r2SCAN gives MgSnBr6 (R-3) a volume of the conventional unit cell (hexagonal axes, 24 atoms) of 691.1 Å³ and a volume per atom of 28.80 Å³.